orthorhombic indium tin arsenide (InSn3As) (Pmn21), gap: HSE06, wavelength: 365, period: 100, width: 30, height: 150 by r2SCAN, with independent particles -> thin-film refractive index (n) at λ = 365 nm 3.67, k_film(365 nm) 2.64